Calculated properties

We ran r2SCAN+rVV10 on HfP2O6F2 (P-3m1) and found that its energy of formation is -3.01 eV per atom.
We ran DFT (r2SCAN) on Ba3Sr3ZnIn2 (P-62m) and found that its plasma frequency is 2.05 eV, its rms Fermi velocity is 2.68 ×10⁵ m/s, its resistivity times mean free path is 35.7 ×10⁻¹⁶ Ω m², its lowest plasma frequency is 1.45 eV, its highest plasma frequency is 2.89 eV and its resistivity times mean free path along best axis is 21.4 ×10⁻¹⁶ Ω m².
When Rb2OsO2Cl4 (I4/mmm) is calculated with r2SCAN+rVV10, the electron mass (in the ab plane) is 10 m_e and the electron mass (along c) is 8.4 m_e.
We ran r2SCAN+rVV10 on the As2Se3(010)/Cu3TaTe4(110) interface and found that its work of separation is 0.45 J/m², its shortest distance across is 2.36 Å and its interface dipole is -0.25 eV.
When TaMnCu6 (P4/mmm) (on the lattice of TaMnNi6) is calculated with DFT (PBEsol), the density of states within about 0.2 eV of the Fermi level is 1.003 states/eV per atom, the spin polarisation near the Fermi level is -34.48 %, the largest spin moment on one atom is 3.387 μB and the orbital moment of the most magnetic element is 0.012 μB.
We ran DFT (r2SCAN) on MnPu2N2Te2 (C2/m) and found that its resistivity times mean free path along worst axis is 335 ×10⁻¹⁶ Ω m² and its spin polarisation of current is 100 %.
We ran r2SCAN+rVV10 with HSE06 band edges on CoSi(100) on an InGaAs2(100) [zincblende (110)] substrate (remark: this method failed a lab check: a barrier's change between two metals on one substrate) and found that its electron barrier is -0.0254 eV and its hole barrier is 0.584 eV.
We ran mBEEF on a neutral Hf vacancy in HfTaFe4 (F-43m) (24-atom cell) and found that its density of states within about 0.4 eV of the Fermi level is 0.669 states/eV per atom, its spin polarisation near the Fermi level is -12.33 % and its largest spin moment on one atom is 2.461 μB.
We ran DFT (r2SCAN) on pyrite-type CdS2 and found that its field gradient Vzz (Cd) is 0.86 ×10²¹ V/m², its field gradient's asymmetry (Cd) is 0.00, its field gradient Vzz (S) is 24.0 ×10²¹ V/m², its field gradient's asymmetry (S) is 0.00, its quadrupole coupling size (S) is 40.3 MHz and its highest NQR line (S) is 20.2 MHz.
We ran r2SCAN+rVV10 on amorphous As42Se35Te23 (remark: a learned potential made the glass) and found that its electronic dielectric constant is 11.2 and its static dielectric constant is 16.5.
We ran r2SCAN+rVV10 on Zn2Sn2Sb3P (C2) and found that its energy above hull is 21 meV/atom, its cohesive energy is 2.89 eV/atom, its density is 5.54 g/cm³ and its formation energy with spin-orbit coupling is -0.107 eV/atom.
When the Be(0001)/MgF2(100) interface is calculated with r2SCAN+rVV10 (remark: this method failed a lab check: work of separation), the work of separation is 0.193 J/m².
We ran hybrid DFT (HSE06) on Ra4BaThMo2O12 (P-1) and found that its net moment is 0.00 μB per atom.
When Ti4TaAl5 (P4/mmm) is calculated with DFT (r2SCAN), the states at Fermi level with spin-orbit coupling is 0.70 per eV per atom and the cohesive energy with spin-orbit coupling is 4.82 eV/atom.
We ran r2SCAN+U on InCr2F6 (C2) and found that its Neel temperature is 7.8 K, its mean field temperature is 55 K, its Curie Weiss temperature is 50 K, its magnon bandwidth is 16 meV and its fastest magnon speed is 0.53 km/s.
When a Mg-on-Te antisite in Sr2MgTeO6 (C2/m) is calculated with r2SCAN with HSE06 band edges (remark: further charges may be stable), the zero phonon line (electron capture at charge -1) is 2.66 eV, the relaxation energy (electron capture at charge -1) is 0.77 eV, the mean phonon energy (electron capture at charge -1) is 47 meV, the lower bound on the Huang Rhys factor (electron capture at charge -1) is 16.4, the classical barrier to nonradiative capture (electron capture at charge -1) is 1.16 eV and the emission peak if radiative (electron capture at charge -1) is 1.89 eV.
When MgAu5Zn (P4/mmm) is calculated with DFT (r2SCAN), the states at Fermi level with spin-orbit coupling is 0.33 per eV per atom.
When a SiAs4Se8(100) slab (F-43m) is calculated with the study of adsorption in HSE06+D4 (starting from r2SCAN+rVV10's structures), the adsorption energy of O by HSE06+D4 is 1.40 eV, the adsorption energy of S by HSE06+D4 is 0.98 eV and the adsorption energy of O less that of S by HSE06+D4 is 0.424 eV.
We ran r2SCAN+rVV10 on SrMnGe2S6 (C2/c) and found that its mean electron mass is 3.30 electron masses.
When Co3CuInBi (P3m1) is calculated with TM, the calculated band gap is 0.00 eV.
We ran r2SCAN + SOC on ZrP2S6 (P42/m) and found that its valence spin splitting is 0.00 meV, its valence spin splitting coefficient α is 0.00 eV Å, its conduction spin splitting is 0.00 meV and its conduction spin splitting coefficient α is 0.00 eV Å.
When Cs3AgCo2Br8 (P-3m1) is calculated with r2SCAN+U+rVV10, the hole mass (in the ab plane) is 1.4 m_e and the hole mass (along c) is 49 m_e.
We ran DFT (r2SCAN) on Ca2Ni4AlSi3 (P-4m2) and found that its states at the Fermi level per eV per atom of its element (Ca 3d) is 0.45, its states at the Fermi level per eV per atom of its element (Ni 3d) is 0.60, its states at the Fermi level per eV per atom of its element (Al 3p) is 0.48 and its states at the Fermi level per eV per atom of its element (Si 3p) is 0.49.
When a S-on-O antisite in kermesite (Sb2OS2) (site 2i at 0.07 0.91 0.07) is calculated with r2SCAN+rVV10 with HSE06 band edges (remark: further charges may be stable), the transition level above valence band (+4/+2) is 0.64 eV, the transition level below conduction band (+4/+2) is 1.32 eV, the transition level above valence band (+2/0) is 0.94 eV and the transition level below conduction band (+2/0) is 1.01 eV.